DFT results

We ran r²SCAN+rVV10 on PtSe$_6$Ta$_2$ (Cc, No. 9) and found that its unit cell volume is 1662 Å³ and its number of atoms in the cell is 72. We ran r²SCAN+D4 on C$_2$Cl$_5$N (P3m1, No. 156) and found that its unit cell volume is 217.0 Å³ and its number of formula units Z is 1. When BaO$_3$Ta (Pm$\bar{3}$m, No. 221) is calculated with GGA-PBEsol, the cell volume V (5 atoms) is 67.96 Å³. When molybdenum (Mo) is calculated with MS2, the cell volume is 31.13 Å³ and the number of atoms in the cell is 2. We ran GGA-PBEsol on B$_8$CaMg (Pmn2$_1$, No. 31) and found that its unit-cell volume is 185.4 Å³ and its number of formula units Z is 2. When CFe$_2$Mn$_3$Si (Cmcm, No. 63) is calculated with GGA-PBE, the unit cell volume (Z = 8) is 575.7 Å³ and the volume per atom is 10.28 Å³. When C$_5$H$_5$CuIN$_3$O (C2/c, No. 15) is calculated with r²SCAN+rVV10, the unit-cell volume (Z = 8) is 1545 Å³ and the volume per atom is 12.07 Å³. We ran optPBE-vdW on HgTe (F-43m) and found that its cell volume is 299.4 Å³ and its number of atoms in the cell is 8. We ran HSE06+D3 on Al$_2$I$_2$SSe (P$\bar{1}$, No. 2) and found that its unit cell volume is 397.6 Å³ and its number of atoms in the cell is 12. We ran PET-MAD-S 1.6 (machine-learned potential) on As$_2$PSc$_6$Se$_3$ (C2/m, No. 12) and found that its conventional cell volume is 482.8 Å³, its number of formula units Z is 2 and its volume per atom is 20.12 Å³. We ran SevenNet-l3i5 (machine-learned potential) on monoclinic Ga2TeSSe (Cc, #9) and found that its unit cell volume (Z = 4) is 605.7 Å³ and its volume per atom is 30.28 Å³. We ran r²SCAN on FeIr$_9$V$_2$ (P4/mmm, No. 123) and found that its conventional cell volume is 166.0 Å³, its number of formula units Z is 1 and its volume per atom is 13.83 Å³. We ran SevenNet-0 (machine-learned potential) on Ge$_2$PbSn$_3$ (I$\bar{4}$m2, No. 119) and found that its cell volume V (12 atoms) is 404.9 Å³. We ran GGA-PBEsol on potassium hydride (KH) (Fm$\bar{3}$m, No. 225) and found that its cell volume V is 176.0 Å³ and its number of formula units Z is 4. When ZrRh4Pt7 (P-1) is calculated with r²SCAN, the conventional cell volume is 181.8 Å³, the number of formula units Z is 1 and the volume per atom is 15.15 Å³. We ran r²SCAN on MgO$_6$RuSn$_2$ (C2/m, No. 12) (remark: doubtful: it relaxed to a cell whose proportions differ from the given one's by over 8%) and found that its unit cell volume (20 atoms) is 230.4 Å³. We ran r²SCAN on TiPd7Cu4 (P-3m1) and found that its cell volume is 166.8 Å³ and its number of atoms in the cell is 12. We ran r²SCAN+U on O$_4$Se$_2$SrV$_2$ (P$\bar{1}$, No. 2) and found that its unit-cell volume (36 atoms) is 650.2 Å³. We ran r²SCAN on AlNb$_2$V$_3$ (R$\bar{3}$m, No. 166) and found that its cell volume V (hexagonal axes) is 273.9 Å³ and its number of atoms in the cell is 18. When MgSO$_3$·5H$_2$O (P1, No. 1) is calculated with r²SCAN+rVV10, the unit-cell volume (20 atoms) is 162.4 Å³. We ran SevenNet-l3i5 (machine-learned potential) on RhTe$_3$Y$_4$ (Cmmm, No. 65) and found that its cell volume is 467.7 Å³ and its number of formula units Z is 2. We ran HSE on CsVOCl4 (C2) and found that its unit-cell volume (14 atoms) is 425.4 Å³. We ran r²SCANh on Ag$_{16}$AsGa$_{15}$S$_{24}$Te$_8$ (P1, No. 1) and found that its unit cell volume (64 atoms) is 1512 Å³. We ran GGA-PBEsol on Zn3HgS4 (P-43m) and found that its volume of the unit cell is 164.6 Å³, its number of atoms in the cell is 8 and its volume per atom is 20.58 Å³.